DFT results

cubic AgCa$_{2}$Sb [Fm$\bar{3}$m] | r2SCAN+rVV10 | rigidity modulus 29.6 GPa | Young's modulus of elasticity 72.9 GPa | Poisson ratio (ν) 0.23 | density 4.92 g/cc | bulk modulus (K) 45.2 GPa | elastic anisotropy index Aᵁ 0.04
tetragonal CdSrGeCl$_{6}$ [P4$_{2}$nm] | r²SCAN | band gap E$_{g}$ neglecting spin-orbit coupling (r2SCAN) 3.50 eV
olivine-type Ca$_{2}$SiSe$_{4}$ | r2SCAN+rVV10 | enthalpy of formation -1.54 eV/atom
monoclinic PbBa$_{2}$O$_{2}$S$_{2}$ [P2$_{1}$/m] | r²SCAN | average Pb-site bond length (2 nearest neighbors) 2.122 Å
triclinic Mo$_{15}$Y$_{16}$SbO$_{48}$(011) [P$\bar{1}$] | r2SCAN+U (remark: may be polar) | E$_{surf}$ 1.67 J/m2
orthorhombic PtIrNiTi [Pmmm] | r²SCAN | reflectivity (450 nm) 66 % | reflectivity (550 nm) 66 % | reflectivity (633 nm) 63 % | reflectivity (650 nm) 63 %
Y2Hf3Te2 [I4/mmm] | r²SCAN | volume per atom 25.6 Å3/atom
orthorhombic GaCuTiMg [Pmmm] | GGA-PBEsol | density 5.589 g/cc | average nearest-neighbor distance ⟨d$_{NN}$⟩ 2.676 Å | lattice parameter a 3.429 Å | b-axis lattice constant 4.111 Å | c lattice constant 4.331 Å | average Cu-site bond length (12 nearest neighbors) 2.808 Å
tetragonal AlAg$_{6}$Mg$_{2}$ [P4$_{2}$/mnm] | r²SCAN | enthalpy of formation -0.13 eV/atom
NbSb$_{2}$(10$\bar{1}$)/ZrIr$_{3}$(111) junction | r2SCAN+rVV10 | work per unit area to separate the interface into two free surfaces 2.55 J/m2 | minimum interfacial distance 2.53 Å | contact potential difference V$_{CPD}$ 0.0610 eV
rhombohedral Ga$_{4}$Ir$_{3}$ [R$\bar{3}$m] | r²SCAN | bulk elastic modulus 201 GPa
tetragonal HfSr$_{2}$O$_{4}$ [P4$_{2}$/ncm] | r²SCAN | bulk/shear modulus ratio 2.02 | longitudinal elastic wave velocity (v$_{l}$) 5.74 km/s | transverse sound velocity 3.13 km/s | mean sound speed 3.49 km/s | Debye temperature θ$_{D}$ 420 K | minimal lattice thermal conductivity (k$_{min}$) 1.1 W m-1 K-1
orthorhombic SnRb$_{2}$As$_{2}$ [Ibam] | r2SCAN+SOC (remark: The undoped crystal's own electrons and holes change the coefficient by 10 μV/K or more up to 10¹⁸ per cm³ at 900 K, and the second set's often at heavier doping and lower temperature too. Those values hang on the gap, and on giving electrons and holes the same relaxation time. r2SCAN usually makes a gap too narrow) | intrinsic electrical conductivity in the a direction divided by the relaxation time at 600 K 9.3e-06 ×10¹⁸ per Ω m s | intrinsic electrical conductivity in the a direction divided by the relaxation time at 900 K 0.0011 ×10¹⁸ per Ω m s | σ$_{bb}$/τ at zero doping and T = 600 K 1.2e-05 ×10¹⁸ per Ω m s | σ$_{bb}$/τ at zero doping and T = 900 K 0.0013 ×10¹⁸ per Ω m s | undoped electrical conductivity over relaxation time along the c axis at 600 K 3.8e-05 ×10¹⁸ per Ω m s | undoped electrical conductivity over relaxation time along the c axis at 900 K 0.0059 ×10¹⁸ per Ω m s
cubic Ag$_{3}$Te [Pm$\bar{3}$m], Pb replacing Ag (Pb$_{Ag}$), on 1 of 24 sublattice sites | r²SCAN | mean density of states in a window of roughly ±0.4 eV centred on E$_{F}$ 0.199 states/eV per atom
monoclinic C$_{11}$H$_{13}$ClF$_{3}$N$_{3}$O$_{4}$S$_{3}$ [Cc] | r2SCAN+rVV10 | mean F Bader volume 15.7 Å3
orthorhombic GaSrH$_{5}$ [Pnma], evaluated at temperature T = 300 K | r²SCAN | median mean free path (MFP) of heat-conducting phonons 8.4 nm | median speed of heat-carrying phonons 2.0 km/s | median lifetime of heat-carrying phonons 4.7 ps
rhombohedral Ba$_{3}$GaB$_{3}$O$_{9}$ [R$\bar{3}$] | r²SCAN | bandgap pressure coefficient α$_{P}$ 68.7 meV/GPa | calculated dE_g/d ln V -6.46 eV | calculated logarithmic volume derivative of the minimum direct bandgap -6.57 eV | bulk modulus (K) 94.0 GPa
monoclinic V$_{2}$Ti$_{2}$C$_{3}$ [C2/m] | r²SCAN | bulk elastic modulus 214 GPa
triclinic NiSeO$_{2}$ [P1] | r2SCAN+U | enthalpy of formation -0.72 eV/atom
RuO$_{2}$(100)/monoclinic MoO$_{2}$(10$\bar{1}$) junction | r2SCAN+rVV10 | work per unit area to separate the interface into two free surfaces 2.84 J/m2 | minimum interfacial distance 1.87 Å | contact potential difference V$_{CPD}$ 0.961 eV
K$_{2}$HgO$_{2}$(101)/TiO$_{2}$(100) [P4$_{2}$/mnm] junction | r2SCAN+rVV10 | work per unit area to separate the interface into two free surfaces 0.335 J/m2 | minimum interfacial distance 2.85 Å | interface dipole (ID) -2.15 eV
ScPtBi [F-43m] | r²SCAN | d$_{NN}$(Pt–Bi) 2.81 Å | d$_{NN}$(Sc–Pt) 2.81 Å
orthorhombic Ru$_{2}$BiO$_{7}$ [I2$_{1}$2$_{1}$2$_{1}$] | r2SCAN+DMFT at 600 K, paramagnetic | largest single-axis instantaneous local moment from dynamical mean-field theory 1.85 μB | paramagnetic DMFT band gap 0.0 eV
triclinic MoGe$_{3}$P$_{5}$ [P$\bar{1}$] | r2SCAN+rVV10 | density 4.79 g/cc | formation energy ΔE$_{cp}$ relative to the most competing phases 83 meV atom⁻¹ | crystal binding energy relative to isolated atoms 4.14 eV/atom | electronic DOS g(E$_{F}$) 0.04 per eV per atom
tetragonal BiCa$_{2}$SrN [P4/mmm] | r2SCAN+rVV10 | specific heat at constant volume at 298 K 0.295 J g⁻¹ K⁻¹
tetragonal SnNbHf [I4/mmm] | r²SCAN | CIE 1976 lightness 78 | CIELAB red-green coordinate a* -1 | b* (CIELAB color) 4 | CIE 1976 a,b chroma 4
tetragonal Zn$_{4}$Ag$_{4}$Mg$_{3}$ [I4/mmm] | r²SCAN | absorption cross section per particle volume (C$_{abs}$/V) for a small sphere immersed in water, 400 to 700 nm 12 μm²/μm³ | absorption cross section per particle volume (C$_{abs}$/V) for a small sphere immersed in water, 700 to 1350 nm 3.3 μm²/μm³
monoclinic YLa$_{2}$Cs$_{3}$O$_{6}$ [C2/m] | r²SCAN | band gap E$_{g}$ neglecting spin-orbit coupling (r2SCAN) 3.03 eV
tetragonal barium molybdate | HSE06+BSE | lowest direct exciton binding energy 2.053 eV | photon energy of the first optically allowed exciton resonance 3.976 eV | BSE refractive index at 589 nm 1.939
trigonal Zn$_{6}$CuZr$_{2}$(10$\bar{1}$0) [P$\bar{3}$m1], 9.3 Å thick layer | r²SCAN | E$_{surf}$ 1.49 J/m2
amorphous O$_{45.45}$Si$_{36.36}$N$_{18.18}$, Cu interstitial (Cu$_{i}$), mean value for the sites sampled | r²SCAN (remark: the same calculation in HSE06 failed its lab check in oxides; a learned potential made the glass) | E(2+/+) - E$_{VBM}$ -0.70 eV | E(+/0) - E$_{VBM}$ 2.81 eV | E(0/-) - E$_{VBM}$ 2.18 eV | E(+/-) - E$_{VBM}$ 2.49 eV
Zn3V2Si4O14 [C2/c] | r2SCAN+U | effective mass of holes in the c direction 2.4 m_e